rhombohedral MgAl10O16 (R3m) | r²SCAN | largest component of the Pockels tensor: 0.14 pm/V | maximum n³r: 0.73 pm/V | maximum electro-optic figure of merit n³r/ε (ε along the field): 0.09 pm/V
cubic Ce6Mg23Sn (Fm-3m) | r²SCAN | Bader volume averaged over Ce sites: 28.8 Å^3 | Bader volume averaged over Mg sites: 24.7 Å^3 | Bader volume averaged over Sn sites: 42.1 Å^3